We ran r2SCAN+rVV10 on AgCuHgGeSe4 (space group I-4) and found that its density ρ is 6.46 g/cm3 and its signed distance to the hull of all other phases (positive above) is 6 meV per atom.
When Sr2MgSbO5F (space group Pc) is calculated with r²SCAN, the density ρ is 5.42 g/cm3, the signed distance to the hull of all other phases (positive above) is 32 meV per atom and the E_coh is 5.08 eV atom⁻¹.